DFT results

## L10 FeNi in P4/mmm, (101) surface
DFT (r2SCAN) results
γ_surf: 2.34 J/m2

## ZnBe3Te4 in P-43m, Zn on Te's site
r2SCAN with HSE06 band edges results
transition level ε(+/2+) measured from the VBM: 0.46 eV
transition level ε(+/2+) measured down from the CBM: 2.26 eV
transition level ε(0/+) measured from the VBM: 1.17 eV
transition level ε(0/+) measured down from the CBM: 1.55 eV
transition level ε(-/0) measured from the VBM: 1.47 eV
transition level ε(-/0) measured down from the CBM: 1.24 eV

## Cs₃Y₃HfS₈ in R3̄m
r2SCAN+SOC results
spin splitting ΔEVB: 0.00 meV
valence-band spin-splitting strength αv: 0.00 eV Å
spin splitting of the conduction band: 0.00 meV
spin-splitting coefficient αCB: 0.00 eV Å

## beta-MoNi₄, +3% biaxial strain in the (001) plane
SevenNet-0 (machine-learned potential) results
remark: without LO-TO splitting
maximum zone-center phonon frequency (no LO-TO splitting): 240 cm-1

## MgPt3B in C2
DFT (r2SCAN) results
average volume of magnesium atoms by Bader partitioning: 5.2 Å^3
average volume of platinum atoms by Bader partitioning: 19.5 Å^3
average volume of boron atoms by Bader partitioning: 6.3 Å^3

## Mn₂ScO₆ in P3̄1m
DFT (r2SCAN) results
elastic shear modulus: 80 GPa
modulus of elasticity: 210 GPa

## SrTiF₅ in P2₁/c
r2SCAN+U results
minimum Ti–F interatomic distance: 1.91 Å
minimum Sr–F interatomic distance: 2.44 Å

## Ca₆Si₂O in Fm3̄m, conduction electrons
HSE06+SOC results
(S²σ/τ)_max at T = 600 K subject to abs(S) ≥ 100 μV/K: 12 ×10¹⁰ W/(m K² s)
(S²σ/τ)_max at T = 900 K subject to abs(S) ≥ 100 μV/K: 22 ×10¹⁰ W/(m K² s)

## NiMnSe₂ in P3̄m1, at 300 K
DFT (r2SCAN) results
lattice contribution to the thermal conductivity parallel to a: 3.7 W/m·K
lattice thermal conductivity along the b axis: 3.7 W/m·K
κph ∥ c: 4.2 W/m·K

## Ca₄ZnSe₅ in R3m
r2SCAN+rVV10 results
magnetic moment: 0.00 μB per atom

## Sc3TiC2Se2 in P3m1
DFT (r2SCAN) results
Ti-site Vzz: 0.00 ×10²¹ V/m²

## BaMgAu₂Ga in I4̄m2
DFT (r2SCAN) results
elastic shear modulus: 15.0 GPa
modulus of elasticity: 41.3 GPa
Poisson's ratio ν: 0.38
theoretical density: 8.65 g cm⁻³
B: 55.7 GPa
A^U: 1.3

## CaBiO₂F(100) surface in P2₁/m, top layer F, then CaBi, from the bulk band edges
DFT (r2SCAN) results
E_vac − E_VBM: 5.94 eV

## Cs2KRbSe2 in P-4m2
DFT (r2SCAN) results
remark: without LO-TO splitting
maximum zone-center phonon frequency (no LO-TO splitting): 107 cm-1

## CdSnAsP in R3m
r2SCAN+rVV10 results
elastic shear modulus: 23.2 GPa
modulus of elasticity: 61.4 GPa
Poisson's ratio ν: 0.32
theoretical density: 5.23 g cm⁻³
B: 57.3 GPa
A^U: 0.81

## Ti6CN in C2/m
DFT (r2SCAN) results
maximum ρλ over the transport axes: 19.8 ×10⁻¹⁶ Ω m²

## Ti3VO8 in C222
r2SCAN+U results
elastic shear modulus: 52 GPa

## Na₃AgU₂S₆ in C2/m
DFT (r2SCAN) results
electron occupation of the 4d subshell per silver atom: 9.9
DOS-weighted average of E − EF over occupied Ag 4d states: -3.84 eV
electron occupation of the 6d subshell per uranium atom: 2.4
electron occupation of the 5f subshell per uranium atom: 2.9
DOS-weighted average of E − EF over occupied U 5f states: -1.21 eV
electron occupation of the 3p subshell per sulfur atom: 4.7

## SrRhF₆ in Fm3̄m
DFT (r2SCAN) results
magnetic moment: 0.00 μB per atom

## K₇BaLu₂B₁₅O₃₀ in R32
DFT (r2SCAN) results
E_above_hull: 4 meV atom⁻¹
cohesive energy per atom: 6.27 eV per atom
theoretical density: 3.07 g cm⁻³

## Lu₂PdAg in P4/mmm, +1% uniaxial strain along [110]
DFT (PBEsol) results
lowest zone-centre optic mode frequency (negative when imaginary): 67.51 cm-1

## ZrTiCu, (110) slab, about 9 Å thick, with Li for the outermost Cu
DFT (r2SCAN) results
density of states within about 0.2 eV of the Fermi energy: 0.795 states/eV per atom
near-EF spin polarization: -3.97 %
largest single-site spin moment (m_max): 1.151 Bohr magnetons

## NaHSO₄·H₂O in Cc
DFT (r2SCAN) results
remark: signs depend on the cell's orientation
piezoelectric strain constant d11: -1.7 pC/N
piezoelectric strain constant d12: 0.5 pC/N
piezoelectric strain constant d13: -2.6 pC/N
piezoelectric strain constant d15: 2.9 pC/N
piezoelectric strain constant d24: 3.0 pC/N
piezoelectric strain constant d26: 2.8 pC/N

## Ag₂SnGeSe₄ in Pmn2₁
r2SCAN+rVV10 results
elastic modulus c11: 113 GPa
elastic modulus c12: 31.7 GPa
elastic modulus c13: 28.4 GPa
elastic modulus c22: 53.7 GPa
elastic modulus c23: 21.1 GPa
elastic modulus c33: 65.1 GPa